Simulation summary

Formula, Space group, Theory, u_rms(Rb) along a at 298 K [angstrom], rms displacement u_rms of Rb along [010] at T = 298 K [angstrom], rms thermal displacement of Rb atoms parallel to c at 298 K [angstrom], u_rms(Na) along a at 298 K [angstrom], rms displacement u_rms of Na along [010] at T = 298 K [angstrom], rms thermal displacement of Na atoms parallel to c at 298 K [angstrom]
Rb2NaCo(CN)6, P2_1/c, r2SCAN, 0.188, 0.171, 0.198, 0.151, 0.144, 0.146